Pb2SiO4 [Pnma, #62] was studied in SevenNet-0 (machine-learned potential), where its unit-cell volume (Z = 4) equals 453.8 Å³ and its volume per atom equals 16.21 Å³. Within MS-PBEl, TaNi2Si2 [I4/mmm, #139] is found to have a unit-cell volume of 126.5 Å³, a number of formula units Z of 2 and a volume per atom of 12.65 Å³. Within DFT (PBE), H3B7O9 [R3, #146] is found to have a unit-cell volume (hexagonal axes, 57 atoms) of 1538 Å³ and a volume per atom of 26.98 Å³. Sr2TiRuO6 [P4/mmm, #123] was studied in PET-OMat-S (machine-learned potential), where its unit-cell volume equals 123.3 Å³, its number of atoms in the cell equals 10 and its volume per atom equals 12.33 Å³. Within PET-OMat-S (machine-learned potential), ThAu2Si2 [I4/mmm] is found to have a unit-cell volume (Z = 2) of 193.3 Å³. La2TeS [P63/mmc, #194] was studied in BEEF-vdW, where its unit-cell volume equals 240.9 Å³ and its number of formula units Z equals 2. Within r2SCAN+rVV10, Li4Ra3As4 [Immm, #71] is found to have a unit-cell volume of 564.7 Å³ and a number of atoms in the cell of 22. ordered In0.8Ga0.2As0.2Sb0.8 [R3m, #160] was studied in rMS-RPBEl, where its unit-cell volume (hexagonal axes) equals 995.2 Å³, its number of atoms in the cell equals 30 and its volume per atom equals 33.17 Å³. Within Stillinger-Weber (force field), ordered Hg0.25Cd0.75Te [Pmm2, #25] is found to have a unit-cell volume (8 atoms) of 271.3 Å³. Within DFT (PBEsol), Sr2TiMnO6 [P4/mmm, #123] (remark: not the ground state) is found to have a unit-cell volume (Z = 1) of 113.4 Å³. Within DFT (r2SCAN), MgAgSb [P-62m] is found to have a unit-cell volume (9 atoms) of 202.2 Å³. Within DFT (r2SCAN), V3O4 [Fd-3m, #227] is found to have a unit-cell volume of 596.4 Å³ and a number of atoms in the cell of 56. Within MACE-MPA-0 (machine-learned potential), Mg4CdSe5 [R3m] is found to have a unit-cell volume (hexagonal axes, 30 atoms) of 831.0 Å³. Ta2Hf3CrN6 [C2/m] was studied in DFT (r2SCAN), where its unit-cell volume equals 263.5 Å³ and its number of formula units Z equals 2. Sc4SbS3 [Pmm2, #25] was studied in hybrid DFT (HSE06), where its unit-cell volume (Z = 1) equals 159.3 Å³. MoZr2C3 [P3m1, #156] was studied in PET-OMat-S (machine-learned potential), where its unit-cell volume (6 atoms) equals 90.89 Å³.